DFT results

At the SevenNet-0 (machine-learned potential) level, BaLi4Y4 (I4/mmm) shows a cell volume V (18 atoms) of 549.0 Å³.
According to DFT-PBEsol, Ba2Zn2PAsO (Cm) has a volume of the unit cell of 299.4 Å³ and a number of formula units Z of 2.
According to DFT-PBEsol, half-Heusler NaCdAs has a unit-cell volume of 276.6 Å³ and a number of atoms in the cell of 12.
According to rVV10, rock-salt yttrium antimonide has a volume of the conventional unit cell (Z = 4) of 243.7 Å³.
According to DFT-PBE, ZrNb2N3 (I4/mmm) has a cell volume (Z = 2) of 135.2 Å³.
According to BEEF-vdW, AuCu4In (F-43m) has a cell volume V of 362.4 Å³, a number of formula units Z of 4 and a volume per atom of 15.10 Å³.
At the DFT-r2SCAN level, Si2GeC (Cm) shows a unit cell volume of 108.9 Å³ and a number of formula units Z of 2.
According to PET-MAD-S 1.6 (machine-learned potential), Bi6SbAs3Se4 (P1) has a cell volume of 423.2 Å³ and a number of formula units Z of 1.
At the DFT (LDA) level, CeFeCoP2 (I-4m2) shows a unit cell volume (Z = 2) of 140.9 Å³.
According to PBEsol+D3, SrMgLa2O5 (Immm) has a conventional cell volume (18 atoms) of 264.2 Å³ and a volume per atom of 14.68 Å³.
According to DFT-r2SCAN, Tm5Re2O12 (C2/m) has a conventional cell volume (38 atoms) of 476.1 Å³.
At the DFT-r2SCAN level, CuCdGaS3 (C222_1) shows a volume of the unit cell of 496.1 Å³, a number of atoms in the cell of 24 and a volume per atom of 20.67 Å³.
According to DFT-PBE, B2NAs (P3m1) has a unit cell volume of 39.65 Å³ and a number of formula units Z of 1.
According to DFT-PBEsol, Cd2GaTaP4 (Pmm2) has a unit-cell volume (Z = 1) of 183.6 Å³.
At the PET-OMat-S (machine-learned potential) level, Mn2FeSn (F-43m) shows a volume of the conventional unit cell (16 atoms) of 216.5 Å³ and a volume per atom of 13.53 Å³.
At the DFT-r2SCAN level, Gd4W4Os11 (R-3m) shows a conventional cell volume (hexagonal axes, Z = 3) of 970.7 Å³.
At the DFT (LDA) level, CaPt3Al2 (P6/mmm) shows a volume of the unit cell (6 atoms) of 102.6 Å³ and a volume per atom of 17.09 Å³.
According to rev-vdW-DF2, ordered Hf0.5Ti0.5SeTe (P-3m1) has a cell volume (6 atoms) of 156.9 Å³.
At the PET-OMat-S (machine-learned potential) level, Cd2Cu5S7 (R3m) shows a unit-cell volume (hexagonal axes, Z = 3) of 829.7 Å³.
At the DFT-r2SCAN level, cubic sodium sulphide shows a unit cell volume (12 atoms) of 273.8 Å³.
According to DFT-PBEsol, Au2ZnSiS4 (Pc) has a unit cell volume of 342.4 Å³ and a number of atoms in the cell of 16.
At the DFT-PBEsol level, K2MgCdP2 (P-4m2) shows a unit cell volume (6 atoms) of 148.1 Å³.
According to TM, RbNaMgO2 (C2/c) has a conventional cell volume (20 atoms) of 316.0 Å³.
According to DFT-PBEsol, Mg3Cu2O5 (R-3m) has a cell volume V (hexagonal axes) of 280.2 Å³ and a number of atoms in the cell of 30.
At the DFT (LDA) level, Zr2IrAu2In (Amm2) shows a unit cell volume of 217.1 Å³ and a number of atoms in the cell of 12.
According to PET-OMAD-S (machine-learned potential), spinel-type dilithium molybdate has a unit cell volume of 591.2 Å³, a number of atoms in the cell of 56 and a volume per atom of 10.56 Å³.
At the PBE+U level, GdCoGeSi2 (Cmmm) shows a cell volume V of 346.8 Å³, a number of formula units Z of 4 and a volume per atom of 17.34 Å³.
At the rev-vdW-DF2 level, Sn2PtS6 (C2/m) shows a conventional cell volume (18 atoms) of 388.5 Å³ and a volume per atom of 21.58 Å³.
At the DFT-HSE06 level, KSr16Bi7Sc7IO48 (P-1) shows a unit cell volume of 1111 Å³, a number of atoms in the cell of 80 and a volume per atom of 13.89 Å³.
At the DFT-r2SCAN level, Sr2IrAl2 (R-3m) shows a volume of the unit cell (hexagonal axes) of 458.1 Å³ and a number of atoms in the cell of 15.
According to rev-vdW-DF2, tin(II) bromide iodide (Pnma) has a cell volume V (12 atoms) of 407.0 Å³.
At the DFT-r2SCAN level, RbTiTe2 (C2/m) shows a unit cell volume of 658.7 Å³, a number of atoms in the cell of 16 and a volume per atom of 41.17 Å³.